Task: estimate the DFT (PBEsol) result for Hf₂ZrTaSi₂ [Fmm2].
Answer: unit cell volume (24 atoms) 423.1 Å³

Q: What does DFT (PBE) give for B2 AuCd [Pm-3m]?
A: The volume of the conventional unit cell is 38.83 Å³, the number of formula units Z is 1 and the volume per atom is 19.41 Å³.

Q: What does DFT (r2SCAN) give for NdBeSiBN₄ [P31c]?
A: The unit cell volume is 173.8 Å³ and the number of formula units Z is 2.

Task: estimate the DFT (PBEsol) result for HgMgSeTe [Pmn2₁].
Answer: cell volume 242.4 Å³ and number of atoms in the cell 8

Task: estimate the DFT (r2SCAN) result for Ca₃Ga₂Sn₂ [C2/m].
Answer: unit cell volume 377.7 Å³, number of atoms in the cell 14 and volume per atom 26.98 Å³

Task: estimate the DFT (r2SCAN) result for NiZnSb₂ [P3̄m1].
Answer: unit cell volume (4 atoms) 78.68 Å³

Task: estimate the MACE-MPA-0 (machine-learned potential) result for lithium peroxide [Fm3̄m].
Answer: cell volume V (8 atoms) 67.84 Å³

Task: estimate the LAK result for cesium calcium bromide [P6₃/mmc].
Answer: cell volume V 371.6 Å³ and number of formula units Z 2

Task: estimate the DFT (PBEsol) result for Ag2ZnSnS4 [P2].
Answer: cell volume (Z = 2) 361.7 Å³

Task: estimate the DFT (r2SCAN) result for μ-Nb₇Ni₆.
Answer: unit cell volume (hexagonal axes) 558.1 Å³ and number of atoms in the cell 39

Q: What does DFT (r2SCAN) give for InSbSe₂ [P4/mmm]?
A: The unit cell volume is 103.9 Å³ and the number of atoms in the cell is 4.

Task: estimate the DFT-LDA result for germanium [I4/mmm].
Answer: unit cell volume (8 atoms) 189.0 Å³ and volume per atom 23.62 Å³

Q: What does DFT-LDA give for Hg2GeSiBi4 [I-4]?
A: The cell volume V is 524.7 Å³, the number of formula units Z is 2 and the volume per atom is 32.80 Å³.

Q: What does DFT (r2SCAN) give for La₄CoInSb [Cmcm]?
A: The cell volume V (Z = 4) is 885.9 Å³.

Q: What does PET-OMat-S (machine-learned potential) give for HfCoPdIn [P4/nmm]?
A: The cell volume V is 132.6 Å³ and the number of formula units Z is 2.

Q: What does MACE-MPA-0 (machine-learned potential) give for Ti₃Os [Immm]?
A: The unit-cell volume is 125.6 Å³, the number of formula units Z is 2 and the volume per atom is 15.70 Å³.